V$_{2}$CN [R3m, No. 160] by DFT (r2SCAN) => unit cell volume (hexagonal axes) 105.6 Å³, number of formula units Z 3
TiAg5Hg [P4/nmm] by DFT (r2SCAN) => unit cell volume 1239 Å³, number of atoms in the cell 70
KTlI2 [R-3m] by hybrid DFT (HSE06) => unit cell volume (hexagonal axes, 12 atoms) 544.9 Å³, volume per atom 45.41 Å³
AgGaS2 [Cc] by DFT (LDA) => unit cell volume 328.4 Å³, number of formula units Z 4